First-principles data

cubic Mn₂FeSi (space group F4̄3m, #216)
functional: WC
remark: doubtful
unit cell volume (16 atoms): 170.2 Å³
volume per atom: 10.64 Å³

WTi2CrN4 (space group P-3m1)
functional: SevenNet-0 (machine-learned potential)
remark: not the ground state
unit cell volume: 77.06 Å³
number of atoms in the cell: 8

tetragonal La₅OsSe₄ (space group I4/m, #87)
functional: DFT (r2SCAN)
cell volume: 580.2 Å³
number of atoms in the cell: 20
volume per atom: 29.01 Å³

tetragonal MnPdGa₂ (space group P4/mmm, #123)
functional: WC
remark: not the ground state
unit cell volume (Z = 1): 54.51 Å³

KBaBr3 (space group R-3)
functional: r2SCAN+rVV10
volume of the conventional unit cell (hexagonal axes): 1238 Å³
number of formula units Z: 6

rhombohedral MnCl₃ (space group R3̄, #148)
functional: rev-vdW-DF2
cell volume (hexagonal axes): 538.2 Å³
number of atoms in the cell: 24

monoclinic PbMgSeTe (space group P2/m, #10)
functional: PET-OMat-S (machine-learned potential)
cell volume V: 226.3 Å³
number of atoms in the cell: 8

tetragonal Co₂IrPd₂Si₅ (space group P4mm, #99)
functional: MACE-MPA-0 (machine-learned potential)
remark: doubtful: it relaxed to a cell whose proportions differ from the given one's by over 8%
volume of the conventional unit cell (10 atoms): 125.2 Å³

Ga5AlAs6 (space group Cm)
functional: CHGNet 0.3.0 (machine-learned potential)
volume of the conventional unit cell (24 atoms): 570.8 Å³

WC-type VN (space group P6̄m2, #187)
functional: hybrid DFT (HSE06)
volume of the unit cell (Z = 1): 16.55 Å³
volume per atom: 8.275 Å³

PbGeSi4N8 (space group R3m)
functional: DFT (PBE)
volume of the unit cell (hexagonal axes, Z = 3): 416.6 Å³
volume per atom: 9.919 Å³

trigonal NaLa₂Se₃ (space group P3̄m1, #164)
functional: DFT (r2SCAN)
unit-cell volume: 170.2 Å³
number of atoms in the cell: 6